According to r2SCAN+U, Li3Fe2TiO6 (P-1) has a formation energy from the elements of -2.28 eV/atom.

At the DFT (r2SCAN) level, MoTiSiC3 (P3m1) shows a formation energy from the elements of 0.02 eV/atom.